[r2SCAN+rVV10 with HSE06 band edges] TiS2 [R-3m, #166], Nb substituting for Ti (Nb_Ti): no. of unpaired e⁻ (charge +1) = 0.00, no. of unpaired e⁻ (charge 0) = 1